DFT results

YCuIn (P63/mmc); r2SCAN meta-GGA; volume of the conventional unit cell (Z = 2) 129.4 Å³
CaGeTe2 (R-3m, rhombohedral); r2SCAN meta-GGA; volume of the conventional unit cell (hexagonal axes) 359.8 Å³; number of atoms in the cell 12
Ga5Si2As5Se4 (C2); r2SCAN+rVV10; volume of the conventional unit cell (64 atoms) 1517 Å³
SrTiRuP2 (I-4m2); r2SCAN meta-GGA; volume of the conventional unit cell (10 atoms) 191.7 Å³; volume per atom 19.17 Å³
K2WBr6 (Fm-3m); SevenNet-l3i5 (machine-learned potential); volume of the conventional unit cell (Z = 4) 1207 Å³; volume per atom 33.52 Å³
KGdP2O7·2H2O (P21/c); r2SCAN meta-GGA; volume of the conventional unit cell 833.0 Å³; number of formula units Z 4
TiRuRhAl (Imm2, orthorhombic); BEEF-vdW; volume of the conventional unit cell 113.3 Å³; number of formula units Z 2; volume per atom 14.17 Å³
CaMgPuN3 (P21/m, monoclinic); r2SCAN meta-GGA; volume of the conventional unit cell 160.1 Å³; number of atoms in the cell 12; volume per atom 13.34 Å³
CuAl2-type Ta2Ni; PET-OMAD-S (machine-learned potential); volume of the conventional unit cell (Z = 4) 182.5 Å³
InGaS2Se (Cm); r2SCAN meta-GGA; volume of the conventional unit cell 251.7 Å³; number of formula units Z 2
La3MgAlS7 (P63, hexagonal); HSEsol; volume of the conventional unit cell 535.4 Å³; number of atoms in the cell 24; volume per atom 22.31 Å³
C14 Laves phase NbFe2; MEAM (force field); volume of the conventional unit cell (Z = 4) 163.8 Å³; volume per atom 13.65 Å³
FeIr3Pd3 (Cm); PET-OMat-S (machine-learned potential) (remark: not the ground state); volume of the conventional unit cell 202.7 Å³; number of atoms in the cell 14; volume per atom 14.48 Å³
alpha-YAl3; PET-OMat (a learned potential that was trained on PBE), at its own relaxed structure and not DFT's; volume of the conventional unit cell 157.8 Å³; number of formula units Z 2
Li5BeVSiO8 (P-42m, tetragonal); r2SCAN meta-GGA; volume of the conventional unit cell 149.8 Å³; number of atoms in the cell 16
SrZn3In (I4mm, tetragonal); DFT (PBEsol); volume of the conventional unit cell (Z = 2) 214.5 Å³; volume per atom 21.45 Å³